Simulation summary

At the r2SCAN+rVV10 level, orthorhombic InS (Fmm2) shows a cell volume (16 atoms) of 427.3 Å³.
According to DFT-r2SCAN, tetragonal Ti₄Co₈Sn₃Si (I4/mmm) has a cell volume of 426.2 Å³, a number of formula units Z of 2 and a volume per atom of 13.32 Å³.
At the DFT (LDA) level, hexagonal Zr₂Se (P6₃/mmc) shows a cell volume of 124.6 Å³ and a number of formula units Z of 2.
According to r2SCAN+rVV10, rhombohedral Au₅Sn (R32) has a cell volume (hexagonal axes, Z = 3) of 325.1 Å³.
According to DFT-PBE, orthorhombic FeGa₂ (Fddd) has a cell volume of 326.6 Å³ and a number of atoms in the cell of 24.
According to DFT-r2SCAN, orthorhombic Ra₂BaTiO₅ (Ima2) has a cell volume of 669.6 Å³ and a number of formula units Z of 4.
At the DFT-r2SCAN level, orthorhombic CaLuCuS₃ (Cmcm) shows a cell volume of 479.4 Å³ and a number of atoms in the cell of 24.
According to DFT-PBEsol, Sr2CuO3 (Immm) has a cell volume (Z = 2) of 170.2 Å³ and a volume per atom of 14.18 Å³.
At the DFT-PBE level, rock-salt ZrC (Fm-3m) shows a cell volume (8 atoms) of 105.3 Å³.
According to DFT-r2SCAN, orthorhombic SrCuS₂ (Cmcm) has a cell volume (16 atoms) of 368.8 Å³.
According to DFT (LDA), rhombohedral TaTe₂ (R3m) has a cell volume (hexagonal axes) of 223.8 Å³, a number of atoms in the cell of 9 and a volume per atom of 24.87 Å³.
At the DFT-PBEsol level, orthorhombic TaNbMo₂Al₁₂ (Pmmm) shows a cell volume (16 atoms) of 243.8 Å³.